Calculated properties

film of rhombohedral IrF3(10-11) on tetragonal MnF2(100) by r²SCAN+rVV10 -> shortest nearest-neighbor distance across the interface 2.01 Å
Ge2Ni9S2 [I-4m2, #119] by r²SCAN -> (1/ρ)(dρ/dT) at 300 K 0.37 % per K, specific electrical resistance at 77 K 8.3 μΩ·cm, 8 nm wire resistivity at 300 K along the best of three axes 51 μΩ·cm, current-weighted electron mean free path at 300 K 3.4 nm, Drude relaxation time at 300 K 12 fs, electronic thermal conductivity LσT at 300 K (Wiedemann–Franz) 13 W/mK
Al2Fe3Si [P-3m1, #164] by r²SCAN+DMFT at 600 K with a fixed double counting, paramagnetic -> paramagnetic DMFT band gap 0.0 eV, DFT+DMFT mass enhancement factor 1.40, electronic specific heat coefficient γ per formula unit from dynamical mean-field theory 19.7 mJ/(mol K²), maximum root-mean-square z component of the instantaneous local moment in DMFT 1.59 Bohr magnetons, maximum persistent local magnetic moment along one axis in the paramagnetic state (DMFT) 0.30 Bohr magnetons
Ba3InLaS6 [R-3c, #167] by r²SCAN+rVV10 -> B/G ratio 1.77, longitudinal wave velocity 4.44 km s⁻¹, transverse elastic wave velocity vt 2.52 km s⁻¹, mean sound speed 2.80 km s⁻¹, ΘD 277 K, κ_min 0.58 W/mK
Cl6InKSn [P312, #149] by HSE -> theoretical min. direct gap 4.03 eV, theoretical E_gap with SO coupling 3.64 eV, theoretical minimum direct band gap with spin-orbit coupling 4.02 eV
film of TaN(10-10) (P-6m2) on monoclinic Ir4Si5(001) by r²SCAN+rVV10 -> work of separation per unit area 2.44 J/m^2, shortest nearest-neighbor distance across the interface 1.76 Å, Φ(TaN) − Φ(Ir4Si5) 1.09 eV
LaMg8Sr3 [R3m, #160] by r²SCAN -> imaginary part of the dielectric constant due to interband transitions at 3 eV 7.7, imaginary part of the dielectric constant due to interband transitions at 5 eV 2.6
GaPSbSr2 [P21/m, #11] by r²SCAN+rVV10 -> bare Drude plasma energy 2.19 eV, smallest principal value of unscreened ħω_p 0.71 eV, ħω of the lowest plasmon 12.48 eV, solar absorptance at zero transmittance 67 %, light transmittance τv of a 10 nm layer 50 %, spectral extent of optical hyperbolicity 0.36 eV